Simulation summary

DFT-LDA run on Nb2Pt3 (Immm) finished: unit cell volume (Z = 2) = 154.9 Å³, volume per atom = 15.49 Å³
hybrid DFT (HSE06) run on Zn4S2SeTe (Ama2) finished: unit cell volume = 732.2 Å³, number of atoms in the cell = 32
SevenNet-l3i5 (machine-learned potential) run on FeCoLa2O6 (P4/mmm) finished: unit cell volume (10 atoms) = 119.0 Å³
DFT (r2SCAN) run on InAu (P21/m) finished: unit cell volume (Z = 2) = 84.32 Å³, volume per atom = 21.08 Å³
DFT (r2SCAN) run on ZrPd3Au2 (Cmmm) finished: unit cell volume = 198.6 Å³, number of atoms in the cell = 12
DFT (PBE) run on SmRh2Sn (Fm-3m) finished: cell volume V (16 atoms) = 305.0 Å³
HSE03 run on Cu3KSSe (P3m1) finished: cell volume = 155.9 Å³, number of formula units Z = 1, volume per atom = 25.98 Å³
DFT (PBEsol) run on CdSnF6 (Fm-3m) finished: cell volume V (32 atoms) = 589.2 Å³
DFT (PBEsol) run on sodium sulfate-V finished: volume of the unit cell = 707.6 Å³, number of formula units Z = 8, volume per atom = 12.64 Å³
DFT (r2SCAN) run on MoCr4N3 (P63/mmc) (remark: not the ground state; doubtful) finished: cell volume V = 168.2 Å³, number of atoms in the cell = 16
PBE+D3(BJ) run on Bi2Sb2Se3Te3 (Pm) finished: cell volume = 296.4 Å³, number of atoms in the cell = 10, volume per atom = 29.64 Å³
DFT (r2SCAN) run on AlAu4 (Cmmm) finished: unit cell volume (10 atoms) = 180.9 Å³, volume per atom = 18.09 Å³
DFT (r2SCAN) run on CuMgF3 (Pm-3m) finished: conventional cell volume = 56.49 Å³, number of formula units Z = 1
DFT (PBEsol) run on PbGeSi4 (P3m1) finished: conventional cell volume = 139.4 Å³, number of formula units Z = 1
PET-OMAD-S (machine-learned potential) run on L12 Ir3Zr finished: volume of the conventional unit cell (Z = 1) = 60.78 Å³
DFT (r2SCAN) run on HgZr (P4/mmm) finished: unit cell volume = 42.70 Å³, number of atoms in the cell = 2
PET-MAD-S 1.6 (machine-learned potential) run on TaNb2N3 (R32) finished: unit cell volume (hexagonal axes, Z = 3) = 195.8 Å³
DFT (r2SCAN) run on ZrAgAl2 (P4/mmm) finished: cell volume (4 atoms) = 70.58 Å³
PET-OMAD-S (machine-learned potential) run on In3AuZr4 (P4/mmm) finished: volume of the conventional unit cell (Z = 1) = 164.9 Å³
DFT (r2SCAN) run on ZnCdGeSiO6 (R3) finished: volume of the conventional unit cell (hexagonal axes) = 307.0 Å³, number of formula units Z = 3
HSEsol run on CrAl16Pb7Se16S16 (P2) finished: unit cell volume = 1342 Å³, number of atoms in the cell = 56
DFT (PBE) run on MgSrBaTeO6 (F-43m) finished: conventional cell volume (Z = 4) = 534.6 Å³
rVV10 run on As4TeSe3Cl4 (P1) finished: volume of the unit cell = 314.2 Å³, number of formula units Z = 1, volume per atom = 26.18 Å³
PET-OMat-S (machine-learned potential) run on AgInS2 (silver indium sulfide) (P3m1) finished: conventional cell volume = 102.1 Å³, number of atoms in the cell = 4